CoF2 (P42/mnm)
functional: DFT-r2SCAN
unit-cell volume: 69.30 Å³
number of atoms in the cell: 6

C2Mo2N4Nb3V (Cm, no. 8)
functional: MACE-MPA-0 (machine-learned potential)
unit-cell volume (Z = 2): 252.6 Å³

Cu3Ag (P4/mmm)
functional: DFT-r2SCAN
unit-cell volume: 103.5 Å³
number of atoms in the cell: 8

SrCdYTaO6 (F-43m)
functional: DFT-HSE06
unit-cell volume: 556.3 Å³
number of formula units Z: 4

intermetallic CrCo5Ir6 (Immm, no. 71)
functional: DFT-r2SCAN
unit-cell volume: 309.6 Å³
number of atoms in the cell: 24

calcium tin fluoride (CaSnF6) (Fm-3m, no. 225)
functional: r2SCAN+rVV10
unit-cell volume (Z = 4): 593.0 Å³

F2HK (R-3m, no. 166)
functional: r2SCAN+D3(BJ)
unit-cell volume (hexagonal axes, 12 atoms): 201.1 Å³
volume per atom: 16.76 Å³

CaMgSn2O6 (R3)
functional: rigid-ion Morse (force field)
unit-cell volume (hexagonal axes): 371.7 Å³
number of atoms in the cell: 30

titanium telluride (Ti2Te) (P6_3/mmc, no. 194)
functional: DFT-r2SCAN
unit-cell volume (6 atoms): 121.1 Å³
volume per atom: 20.18 Å³

CaISbSr (R3m, no. 160)
functional: DFT-PBEsol
unit-cell volume (hexagonal axes, Z = 3): 431.2 Å³
volume per atom: 35.93 Å³

intermetallic Hf2Zn3 (Cmcm, no. 63)
functional: DFT-r2SCAN
unit-cell volume (Z = 4): 342.8 Å³

rhombohedral FeLaO3 (R-3c, no. 167)
functional: MS-PBEl
unit-cell volume (hexagonal axes, Z = 6): 367.6 Å³
volume per atom: 12.25 Å³

A-site-ordered perovskite Cu3Fe4LuO12
functional: r2SCAN+U
unit-cell volume: 397.2 Å³
number of formula units Z: 2
volume per atom: 9.930 Å³

orthorhombic GeSe
functional: rev-vdW-DF2
unit-cell volume: 188.2 Å³
number of atoms in the cell: 8

magnesium molybdenum oxide (Mg3MoO6) (R3, no. 146)
functional: DFT-HSE06
unit-cell volume (hexagonal axes, 30 atoms): 313.2 Å³

ScCo (Pm-3m)
functional: DFT (LDA)
unit-cell volume: 27.99 Å³
number of formula units Z: 1

Ge6Pb5Si8Sn (Pm, no. 6)
functional: PET-MAD-S 1.6 (machine-learned potential)
unit-cell volume: 534.7 Å³
number of atoms in the cell: 20

YSb2 (Pnma)
functional: r2SCAN+rVV10
unit-cell volume (Z = 4): 327.4 Å³

gallium aluminum nitride (Ga5AlN6) (P3m1, no. 156)
functional: DFT-PBEsol
unit-cell volume (12 atoms): 139.7 Å³
volume per atom: 11.64 Å³

zinc-blende BiIn
functional: PBEsol+D3(BJ)
unit-cell volume (8 atoms): 290.2 Å³

dhcp Al
functional: DFT-r2SCAN
unit-cell volume: 63.88 Å³
number of atoms in the cell: 4

HfPd4Pt4 (I4/mmm)
functional: DFT-r2SCAN
unit-cell volume: 279.2 Å³
number of atoms in the cell: 18

Al3CN3Si (Pm, no. 6)
functional: SCAN+rVV10
unit-cell volume: 82.58 Å³
number of atoms in the cell: 8

vanadium manganese carbide (VMn7C2) (P4/mmm, no. 123)
functional: MACE-MPA-0 (machine-learned potential)
unit-cell volume (10 atoms): 109.8 Å³

lithium copper fluoride (LiCuF4) (I4/mcm, no. 140)
functional: DFT-r2SCAN
unit-cell volume: 250.6 Å³
number of atoms in the cell: 24
volume per atom: 10.44 Å³

SnNi4S4 (I-42m)
functional: r2SCAN+rVV10
unit-cell volume (Z = 2): 291.4 Å³
volume per atom: 16.19 Å³

AsGa2InN2 (P3m1, no. 156)
functional: DFT-PBEsol
unit-cell volume (6 atoms): 97.05 Å³
volume per atom: 16.18 Å³

C2H2Cl4 (P2_12_12_1, no. 19)
functional: r2SCAN+rVV10
unit-cell volume: 1114 Å³
number of formula units Z: 8

LiLa2Ir4Ge3 (P-4m2)
functional: DFT-r2SCAN
unit-cell volume (Z = 1): 184.1 Å³
volume per atom: 18.41 Å³

TaGa2 (P4/mmm)
functional: AM05
unit-cell volume (3 atoms): 60.17 Å³
volume per atom: 20.06 Å³

cesium thallium bismuth fluoride (CsTl2BiF6) (R3, no. 146)
functional: DFT-HSE06
remark: doubtful: two programs disagree under PBEsol
unit-cell volume (hexagonal axes): 712.1 Å³
number of formula units Z: 3

K3P (P63/mmc)
functional: DFT-PBEsol
unit-cell volume: 274.3 Å³
number of atoms in the cell: 8